Calculated properties

| Formula | Symmetry | Method | 400–700 nm absorption cross section per volume of a sphere in water in the small-particle limit [μm²/μm³] | 700–1350 nm absorption cross section per volume of a sphere in water in the small-particle limit [μm²/μm³] |
|---|---|---|---|---|
| YPt2Zn2 | P21/m | r2SCAN | 20 | 5.6 |
| CaIrPtGa2 | P4/nmm | r2SCAN | 20 | 4.4 |
| Ag6Mg6Sr | Immm | r2SCAN | 25 | 1.5 |
| Pd3LaGe2 | P6_3/mmc | r2SCAN | 23 | 5.9 |
| Zn2Ag2Sr | I4/mmm | r2SCAN | 20 | 3.2 |
| FeMnVTi | F-43m | r2SCAN | 14 | 5.6 |
| AuCo4Se8 | F-43m | r2SCAN | 18 | 8.2 |
| W3Nb3Ta2 | Immm | r2SCAN | 12 | 4.7 |